Simulation summary

- W₂CuLaO₈ (No. 2): DFT (r2SCAN) fraction of the positive contribution to thermal expansion canceled by modes with negative Grüneisen parameters at 300 K (r2SCAN) 4 %, r2SCAN full-QHA average linear CTE at 300 K 5.3 ppm/°C
- V-phase Ni₄Nb₄Si₇: DFT (r2SCAN) fraction of the positive contribution to thermal expansion canceled by modes with negative Grüneisen parameters at 300 K (r2SCAN) 0.00 %, r2SCAN full-QHA average linear CTE at 300 K 8.6 ppm/°C, thermal mismatch stress per kelvin on silicon (r2SCAN thermal expansion) 2.32 MPa/K